DFT results

r2SCAN run on intermetallic CeAuAl3 (I4mm) finished: closest Au–Al contact distance = 2.49 Å, closest Ce–Al contact distance = 3.20 Å
HSE06 run on CuSi2O5 (Pnma) (remark: the magnetic order is undecided) finished: largest site-resolved magnetic moment = 0.76 Bohr magnetons, net magnetization = 0.08 T